Computed values

With optPBE-vdW, we obtain for orthorhombic CrPtPdCu (F222) a magnetic moment per atom of 0.71 μB/atom.

With DFT (r2SCAN), we obtain for trigonal Ba3MnSb2O6 (P-3m1) a lowest zone-center optical phonon frequency (negative if imaginary) of 90.43 cm^-1.

Calculations on wurtzite-stannite Ag2HgSnSe4 with r²SCAN + spin-orbit coupling (remark: The undoped crystal's own electrons and holes change the coefficient by 10 μV/K or more up to 10¹⁹ per cm³ at 300 K, up to 10²⁰ at 600 K and up to 10²⁰ at 900 K, and the second set's often at heavier doping and lower temperature too. Those values, of which some even have their sign reversed, hang on the gap, and on giving electrons and holes the same relaxation time. r2SCAN usually makes a gap too narrow. HSE06 gives these bands a gap of 0.41 eV) yield an intrinsic thermopower at 300 K with a scattering rate proportional to the density of states of -77 μV K⁻¹, an intrinsic thermopower at 600 K with a scattering rate proportional to the density of states of -54 μV K⁻¹ and an intrinsic thermopower at 900 K with a scattering rate proportional to the density of states of -45 μV K⁻¹.

Calculations on Na3Pm2AcS6 (C2/m) with r²SCAN+rVV10 yield a formation enthalpy of -2.10 eV per atom.

Calculations on Ti2AlC(0001)/Cu2GeSe3(010) with r²SCAN+rVV10 with HSE06 band edges (remark: this method failed a lab check: a barrier's change between two metals on one substrate) yield an electron barrier height of -0.17 eV and a hole barrier height of 0.65 eV.

With DFT (r2SCAN), we obtain for orthorhombic BaSrMgAs2 (Cmc2_1) (at 1.5 GPa) a lowest zone-center optical phonon frequency (negative if imaginary) of 66.13 cm^-1, an average high-frequency dielectric constant of 7.793 and a n_avg (long-wavelength limit, mean over directions) of 2.792.

With r²SCAN+U, we obtain for tetragonal VBrF2 (I4_1/amd) a magnetic moment per atom of 0.50 μB/atom.

Calculations on cubic CuSe (F-43m) with DFT (r2SCAN) (remark: metallic, and in good metals electrons carry most of the heat) yield a Pugh's ratio B/G of 6.58, a longitudinal sound velocity vL of 3.99 km/s, a speed of sound (transverse waves) of 1.42 km/s, a mean sound speed of 1.61 km/s, a θ_Debye of 176 K and a minimum lattice contribution to the thermal conductivity of 0.51 W/(m·K).

Calculations on hexagonal TbCuIn (P-62m) with DFT (r2SCAN) yield an intensity reflection coefficient at 450 nm of 49 %, an intensity reflection coefficient at 550 nm of 53 %, an intensity reflection coefficient at 633 nm of 52 % and an intensity reflection coefficient at 650 nm of 53 %.

With DFT (r2SCAN), we obtain for LaNi4Pt (Cmmm) a lanthanum site moment of -0.07 Bohr magnetons and a platinum site moment of 0.13 Bohr magnetons.

With DFT (r2SCAN), we obtain for tetragonal ZrPt2 (I4/mmm) a DOS at EF of 0.50 per eV per atom.

With DFT (r2SCAN), we obtain for orthorhombic PdO2 (Pbcn) a crystal density of 7.33 g cm⁻³ and a cohesion energy of 3.69 eV per atom. When PdO2 (rutile, P42/mnm) is measured, the density is 7.44 g/cm³ (powder, pycnometric).

With G0W0 from r²SCAN, we obtain for monoclinic Cs2Ca3Br8 (C2/m) a smallest direct quasiparticle gap from G0W0 on top of r2SCAN of 7.46 eV and a r2SCAN-based G0W0 direct–fundamental gap difference of 0.06 eV.

Calculations on tetragonal Ti2SiC (P4/mmm) with DFT (PBEsol) yield a Debye temperature (elastic) of 614.0 K.

With DFT (r2SCAN), we obtain for tetragonal BaIn8 (I4/mmm) an interband imaginary permittivity ε″ at 0.5 eV of 106, an interband imaginary permittivity ε″ at 0.75 eV of 82, an interband imaginary permittivity ε″ at 1 eV of 71, an interband imaginary permittivity ε″ at 1.25 eV of 66, an interband imaginary permittivity ε″ at 1.5 eV of 54 and an interband imaginary permittivity ε″ at 2 eV of 27.

Calculations on rhombohedral SnI2 (R-3m) with r²SCAN+rVV10 yield a formation enthalpy of -0.78 eV per atom. When SnI2 (C2/m) is measured, the formation enthalpy is -34.7 kcal/mol (298 K).